Simulation summary

With r2SCAN+U, we obtain for NiCoFeF6 (P42nm) a rate of change of the band gap with pressure of -7.0 meV/GPa, a calculated ∂Eg/∂(ln V) of 0.82 eV, a calculated logarithmic volume derivative of the minimum direct bandgap of 0.82 eV, a slope of ln(magnetic moment) vs. ln(volume) of 0.06 and a bulk modulus under hydrostatic loading of 117 GPa.

With r2SCAN+rVV10, we obtain for Ga4GeSb2Se (I-42m) a rate of change of the band gap with pressure of 70.0 meV/GPa, a calculated ∂Eg/∂(ln V) of -4.04 eV, a calculated logarithmic volume derivative of the minimum direct bandgap of -4.04 eV and a bulk modulus under hydrostatic loading of 57.7 GPa.

With r2SCAN+U, we obtain for Ba3Ti3O8 (P-1) a rate of change of the band gap with pressure of 8.5 meV/GPa, a calculated ∂Eg/∂(ln V) of -1.13 eV, a calculated logarithmic volume derivative of the minimum direct bandgap of -1.16 eV, a slope of ln(magnetic moment) vs. ln(volume) of 0.47 and a bulk modulus under hydrostatic loading of 133 GPa.

Calculations on Ba5Zr2N6 (P-1) with DFT-r2SCAN yield a rate of change of the band gap with pressure of 58.8 meV/GPa, a calculated ∂Eg/∂(ln V) of -3.49 eV, a calculated logarithmic volume derivative of the minimum direct bandgap of -3.69 eV and a bulk modulus under hydrostatic loading of 59.4 GPa.

Calculations on AgBi5S8 (F-43m) with r2SCAN+rVV10 yield a rate of change of the band gap with pressure of -11.4 meV/GPa, a calculated ∂Eg/∂(ln V) of 0.67 eV, a calculated logarithmic volume derivative of the minimum direct bandgap of 0.21 eV and a bulk modulus under hydrostatic loading of 58.2 GPa.

Calculations on C9H6N6 (P-1) with r2SCAN+rVV10 yield a rate of change of the band gap with pressure of -154 meV/GPa, a calculated ∂Eg/∂(ln V) of 1.96 eV, a calculated logarithmic volume derivative of the minimum direct bandgap of 1.86 eV and a bulk modulus under hydrostatic loading of 12.7 GPa.

With DFT-r2SCAN, we obtain for RbZn(HSeO3)2Cl (P2/c) a rate of change of the band gap with pressure of -9.3 meV/GPa, a calculated ∂Eg/∂(ln V) of 0.23 eV, a calculated logarithmic volume derivative of the minimum direct bandgap of 0.24 eV and a bulk modulus under hydrostatic loading of 24.2 GPa.

With r2SCAN+U+rVV10, we obtain for Al2TiBr8 (Pnnm) a rate of change of the band gap with pressure of -68.1 meV/GPa, a calculated ∂Eg/∂(ln V) of 0.68 eV, a calculated logarithmic volume derivative of the minimum direct bandgap of 0.64 eV, a slope of ln(magnetic moment) vs. ln(volume) of 0.01 and a bulk modulus under hydrostatic loading of 10.0 GPa.

Calculations on Ba2NiZrS5 (Cmc21) with r2SCAN+rVV10 yield a rate of change of the band gap with pressure of -50.1 meV/GPa, a calculated ∂Eg/∂(ln V) of 2.40 eV, a calculated logarithmic volume derivative of the minimum direct bandgap of 2.00 eV, a slope of ln(magnetic moment) vs. ln(volume) of 0.24 and a bulk modulus under hydrostatic loading of 47.9 GPa.

With DFT-r2SCAN, we obtain for Na3Sn2ClF6 (R-3c) a rate of change of the band gap with pressure of -110 meV/GPa, a calculated ∂Eg/∂(ln V) of 2.49 eV, a calculated logarithmic volume derivative of the minimum direct bandgap of 2.23 eV and a bulk modulus under hydrostatic loading of 22.7 GPa.

Calculations on C14H10Br2Cu2N4 (C2/c) with r2SCAN+rVV10 yield a rate of change of the band gap with pressure of -77.7 meV/GPa, a calculated ∂Eg/∂(ln V) of 0.70 eV, a calculated logarithmic volume derivative of the minimum direct bandgap of 0.70 eV and a bulk modulus under hydrostatic loading of 9.1 GPa.

With r2SCAN+U, we obtain for Mg2V3O8 (C2/m) a rate of change of the band gap with pressure of -15.4 meV/GPa, a calculated ∂Eg/∂(ln V) of 2.23 eV, a calculated logarithmic volume derivative of the minimum direct bandgap of 1.84 eV, a slope of ln(magnetic moment) vs. ln(volume) of 0.83 and a bulk modulus under hydrostatic loading of 145 GPa.